First-principles data

Within r2SCAN meta-GGA, orthorhombic AgS$_{2}$ (Pnnm, no. 58) is found to have a unit cell volume (6 atoms) of 120.8 Å³ and a volume per atom of 20.14 Å³. Within DFT (PBE), tetragonal cerium ruthenium silicide CeRu₂Si₂ (I4/mmm) is found to have a cell volume V of 171.8 Å³ and a number of atoms in the cell of 10. Within MACE-MPA-0 (machine-learned potential), triclinic Ca$_{3}$Bi$_{3}$As$_{2}$PSe$_{2}$S (P1, no. 1) is found to have a cell volume of 323.0 Å³ and a number of formula units Z of 1. orthorhombic CsRbLi$_{4}$F$_{6}$ (Cmmm, no. 65) was studied in PET-MAD-S 1.6 (machine-learned potential), where its unit-cell volume equals 307.6 Å³ and its number of atoms in the cell equals 24. hexagonal Zn$_{3}$S$_{2}$Se (P6$_{3}$mc, no. 186) was studied in WC, where its volume of the conventional unit cell (12 atoms) equals 248.5 Å³. Within rev-vdW-DF2, tetragonal BaSnO$_{2}$ (P4mm, no. 99) is found to have a unit-cell volume (4 atoms) of 73.90 Å³. Within optB88-vdW, AgIn3 (I4/mmm) is found to have a volume of the conventional unit cell of 197.5 Å³ and a number of formula units Z of 2. Within DFT (PBEsol), Ti3Sb (Pm-3m) is found to have a cell volume (Z = 1) of 68.74 Å³. Within r2SCAN meta-GGA, tetragonal Fe$_{4}$CoB$_{2}$P (I4/mcm, no. 140) is found to have a cell volume V (32 atoms) of 302.7 Å³. cubic ScIr$_{2}$Pb (Fm$\bar{3}$m, no. 225) was studied in rMS-RPBEl, where its unit-cell volume equals 280.1 Å³ and its number of atoms in the cell equals 16. Within DFT (PBEsol), Zr2GaN (R3m) is found to have a cell volume (hexagonal axes) of 189.3 Å³ and a number of formula units Z of 3. Within r2SCAN meta-GGA, tetragonal Ba$_{3}$Bi$_{2}$O$_{6}$ (I4/mmm, no. 139) is found to have a cell volume V (Z = 2) of 425.3 Å³. Ba2HfZrS6 (P4/mmm) was studied in SevenNet-0 (machine-learned potential), where its volume of the conventional unit cell (10 atoms) equals 255.6 Å³. tetragonal GaPb$_{4}$ (I4/m, no. 87) was studied in r2SCAN meta-GGA, where its unit cell volume (10 atoms) equals 289.8 Å³. Within r²SCAN+rVV10, tetragonal BaIn$_{2}$SiTe$_{6}$ (I422, no. 97) is found to have a unit cell volume of 1482 Å³ and a number of formula units Z of 4. Within r2SCAN meta-GGA, rhombohedral NaLi$_{3}$(NO$_{3}$)$_{4}$ (R32, no. 155) is found to have a unit cell volume (hexagonal axes) of 618.0 Å³ and a number of formula units Z of 3. Within r2SCAN meta-GGA, monoclinic AgZn$_{2}$InS$_{4}$ (Pc, no. 7) is found to have a unit cell volume (16 atoms) of 350.6 Å³. Ge3SSe2 (P-3m1) was studied in PET-MAD-S 1.6 (machine-learned potential), where its unit-cell volume (6 atoms) equals 129.5 Å³. monoclinic CuIn$_{3}$ (C2/m, no. 12) was studied in MACE-MPA-0 (machine-learned potential), where its conventional cell volume (8 atoms) equals 183.6 Å³ and its volume per atom equals 22.95 Å³. monoclinic Pd$_{4}$GeSi$_{3}$ (Pm, no. 6) was studied in DFT (PBEsol), where its unit cell volume equals 118.8 Å³ and its number of formula units Z equals 1. Within MACE-MPA-0 (machine-learned potential), tetragonal Ag$_{6}$SbNbS$_{8}$ (P$\bar{4}$m2, no. 115) is found to have a unit cell volume of 512.1 Å³, a number of atoms in the cell of 16 and a volume per atom of 32.01 Å³. trigonal CdIn$_{2}$SnO$_{6}$ (P$\bar{3}$m1, no. 164) was studied in MACE-MPA-0+D3(BJ) (machine-learned potential), where its unit cell volume (Z = 1) equals 134.8 Å³. Within DFT (PBEsol), monoclinic In$_{4}$GaAlP$_{6}$ (Cm, no. 8) is found to have a unit cell volume (Z = 2) of 565.7 Å³. Within rev-vdW-DF2, rhombohedral SnBr$_{3}$ (R$\bar{3}$, no. 148) is found to have a cell volume (hexagonal axes) of 942.7 Å³ and a number of formula units Z of 6. Within PET-OMAD-S (machine-learned potential), triclinic TaV$_{3}$Cu$_{2}$ (P1, no. 1) is found to have a cell volume of 79.66 Å³ and a number of atoms in the cell of 6. tetragonal HfCuSi$_{2}$ (P4/nmm, no. 129) was studied in r2SCAN meta-GGA, where its unit cell volume (8 atoms) equals 120.6 Å³. Mg3Zn5S6Te2 (P3m1) was studied in r2SCAN meta-GGA, where its volume of the unit cell equals 367.3 Å³ and its number of formula units Z equals 1. tetragonal AlRh (I4$_{1}$/amd, no. 141) was studied in PET-OMAD-S (machine-learned potential), where its unit cell volume equals 108.8 Å³ and its number of formula units Z equals 4. Within r2SCAN meta-GGA, KGdBeF6 (P21/m) is found to have a volume of the conventional unit cell (18 atoms) of 242.8 Å³ and a volume per atom of 13.49 Å³. Within r²SCAN+U+rVV10, CoSbO2I (P21/m) is found to have a conventional cell volume (Z = 2) of 202.4 Å³. rhombohedral CuAuSn (R$\bar{3}$m, no. 166) was studied in HSE06 hybrid DFT, where its cell volume V (hexagonal axes) equals 347.6 Å³ and its number of atoms in the cell equals 18. Within DFT-LDA, tetragonal Cu$_{4}$Si (I4/m, no. 87) is found to have a unit cell volume of 110.9 Å³ and a number of atoms in the cell of 10.